Computed values

Within optB86b-vdW, C11H24Cl6Ga2Te2 (P-1) is found to have a mean electron mass of 2.17 m_e.
Within HSE06, Cs2PtBr3Cl (Amm2) is found to have a calculated least direct gap of 3.13 eV, a calculated band gap with spin-orbit coupling of 2.86 eV and a calculated least direct gap with spin-orbit coupling of 2.86 eV.
Within r²SCAN with HSE06 band edges, Bi-site Zr (Zr_Bi) in monazite-type bismuth phosphate (remark: further charges may be stable) is found to have a unpaired electrons (charge +1) of 0.00 and a unpaired electrons (charge 0) of 1.
Within r²SCAN+SOC, NbNi2Si2 (I4/mmm) is found to have a density of states within about 0.2 eV of the Fermi level of 0.531 states/eV per atom.